Calculated properties

[r2SCAN+rVV10 with HSE06 band edges] monolayer SnS2 on ZrSiTe (remark: this method failed a lab check: a barrier's change between two contacts, against spectra): n-SBH = 0.293 eV, p-SBH = 2.17 eV
[r2SCAN+rVV10 with HSE06 band edges] In(101) on ZrSiO4(101) (zircon structure): n-SBH = 2.28 eV
[r2SCAN with HSE06 band edges] HfGe2–CdSe(000-1) interface (remark: this method failed a lab check: a barrier's change between two contacts on one III–V crystal; this method failed a lab check: a barrier's change between two nitrides or other such compounds on Si or Ge): n-SBH = -0.140 eV, p-SBH = 1.56 eV
[r2SCAN+rVV10 with HSE06 band edges] antiperovskite Ti3AlN(110)/cubic CuBr(110) (remark: this method failed a lab check: a barrier's change between two metals on one substrate): n-SBH = 0.07 eV, p-SBH = 2.12 eV
[r2SCAN with HSE06 band edges] TiIr3–Si(110) interface (remark: this method failed its lab check): n-SBH = 0.65 eV, p-SBH = 0.47 eV
[r2SCAN+rVV10 with HSE06 band edges] orthorhombic CaAg(001)/cubic AlAs(110) (remark: this method failed a lab check: a barrier's change between two metals on one substrate): n-SBH = 0.90 eV, p-SBH = 1.08 eV
[r2SCAN+rVV10 with HSE06 band edges] cubic Ir(110)/cubic Dy2O3(110) (remark: this method failed a lab check: a barrier's change between two metals on one substrate; 4f levels left out): n-SBH = 2.08 eV, p-SBH = 3.41 eV
[r2SCAN] F as an interstitial at the interface of Er3Si5(11-21) on Si(001), 1.69×10¹⁴ per cm² (remark: a lone dopant may differ; an idealized interface; this method failed its lab check): electron Schottky barrier height = 0.60 eV, hole Schottky barrier height = 0.18 eV
[r2SCAN+rVV10 with HSE06 band edges] cementite-type Cr3C(001)/tetragonal BaO2(110) (remark: this method failed a lab check: a barrier's change between two metals on one substrate): n-SBH = -0.19 eV, p-SBH = 4.05 eV
[r2SCAN with HSE06 band edges] Ti3Ir on InAlAs2(001) (remark: this method failed its lab check): n-SBH = 0.75 eV, p-SBH = 0.61 eV
[r2SCAN with hybrid band edges] a-SiO1.22N0.52 gate dielectric on 4H-SiC (remark: a learned potential made the glass; this method failed a lab check: barrier for electrons): electron barrier height = 2.46 eV
[r2SCAN+rVV10 with HSE06 band edges] hcp Tl(0001)/cubic ZnGa2O4(111) (remark: this method failed a lab check: a barrier's change between two metals on one substrate): n-SBH = 1.06 eV, p-SBH = 3.36 eV